Calculated properties

Al2C2NTi5 [#166] by r2SCAN => unit-cell volume (hexagonal axes) 385.8 Å³, number of atoms in the cell 30